DFT results

MgCdSe2 (Cm) by r2SCAN and r2SCAN+rVV10 (remark: signs depend on the cell's orientation) -> r21 -1.07 pm/V, r51 0.94 pm/V, r33 0.90 pm/V, r13 0.80 pm/V
orthorhombic TiHf₃Ba₄O₁₂ (Amm2) by r2SCAN meta-GGA (remark: signs depend on the cell's orientation) -> r51 4.85 pm/V, r33 3.51 pm/V, r13 2.23 pm/V, r42 1.72 pm/V, r23 1.35 pm/V
orthorhombic TiZnO₃ (Cmc2₁) by r2SCAN meta-GGA (remark: signs depend on the cell's orientation) -> r42 39.9 pm/V, r51 23.5 pm/V, r33 15.4 pm/V, r23 7.81 pm/V, r13 2.86 pm/V
hexagonal LiBrO₄·3H₂O (P6₃mc) by r2SCAN and r2SCAN+rVV10 (remark: signs depend on the cell's orientation) -> r33 -1.85 pm/V, r13 1.36 pm/V, r51 1.06 pm/V
orthorhombic MgCaBaSb₂ (Cmc2₁) by r2SCAN and r2SCAN+rVV10 (remark: signs depend on the cell's orientation) -> r33 3.23 pm/V, r51 0.71 pm/V, r13 0.33 pm/V, r42 -0.12 pm/V, r23 -0.07 pm/V
half-Heusler ZrNiGe (F-43m) by r2SCAN meta-GGA (remark: signs depend on the cell's orientation) -> r41 1.53 pm/V
GaAlP2 (I-42d) by r2SCAN meta-GGA (remark: signs depend on the cell's orientation) -> r41 -1.12 pm/V, r63 -1.12 pm/V
Ag2HgSiSeS3 (Cm) by r2SCAN meta-GGA (remark: signs depend on the cell's orientation) -> r11 -7.98 pm/V, r42 6.93 pm/V, r13 -6.14 pm/V, r23 5.56 pm/V, r51 -5.32 pm/V, r31 -2.98 pm/V